Calculations on shandite-type Ni3S2Sn2 with PBEsol + SOC yield a ħω_p of 3.1 eV, a root mean square electron velocity on the Fermi surface of 0.35 ×10⁶ m/s, a total density of states at E_F (spin up + spin down) of 0.47 per eV per atom, a dimensionless electron–phonon coupling (EPC) strength λ of 0.39, a transport EPC parameter of 0.37 and a median phonon energy weighted by α_tr²F(ω)/ω of 14 meV.